When hexagonal Zr5Pb3Sb (space group P6_3/mcm, #193) is calculated with r2SCAN meta-GGA, the plasma energy ħω_p is 2.72 eV, the r.m.s. Fermi speed is 3.93 ×10⁵ m/s, the bulk resistivity × electron mean free path is 27.7 ×10⁻¹⁶ Ω m², the lowest plasma frequency ω_p is 2.07 eV, the largest principal plasma frequency is 3.71 eV and the resistivity × MFP along the best axis is 15.9 ×10⁻¹⁶ Ω m².
When hexagonal ZrAuGa (space group P-6m2, #187) is calculated with r2SCAN meta-GGA, the compression modulus is 139 GPa.
We ran DFT (PBEsol) on triclinic Zn6S2TeSe3 (space group P1, #1) (+1.5% uniaxial strain along [001], other dimensions held) (remark: without LO-TO splitting) and found that its highest optical phonon frequency at Γ is 304 cm⁻¹.
We ran r2SCAN meta-GGA on orthorhombic BaAg6O4 (space group Pnna, #52) and found that its compression modulus is 59 GPa.